| Compound | Space group | Method | Worst-axis ρ$_{0λ}$ [×10⁻¹⁶ Ω m²] |
|---|---|---|---|
| SrLa$_5$Sb$_6$ | #12 | r2SCAN+rVV10 | 42.5 |
| WRh$_5$Pt$_6$ | #71 | r²SCAN | 10.7 |
| MgRhCu | #74 | r²SCAN | 13.1 |
| Mg$_5$Pt$_6$Zn | #71 | r²SCAN | 19.1 |